formula & symmetry & theory & remark & result \\
\hline
a-Al0.37Si0.34La0.29Ox & - & r2SCAN+rVV10 & a learned potential made the glass & density 4.062 g/cm³; Young's modulus 89.204 GPa; mean coordination of the cations 5.083; mean bond length 2.050 Å; formation energy -3.325 eV/atom \\
HfZr5P6 & C2/m & DFT-r2SCAN & - & shear modulus 84.3 GPa; Young's modulus 211 GPa; Poisson ratio 0.25; density 6.17 g/cm³; hydrostatic bulk modulus 143 GPa; universal anisotropy index 1.3 \\